First-principles data

r2SCAN predicts that IrCu₂Al₄ [Cmmm] (at 1.5 GPa) has a longest distance from Cu to its first shell of neighbours of 3.038 Å and a change in volume of -0.981 %.